First-principles data

Crystal, Space group, Functional, Gap slope with pressure [meV/GPa], Calculated gap slope with log volume [eV], Calculated least direct gap slope with log volume [eV], Hydrostatic bulk modulus [GPa]
orthorhombic Sr2Fe(CN)2, "Ibam, orthorhombic", r2SCAN meta-GGA, 0.5, -0.05, -0.64, 98.7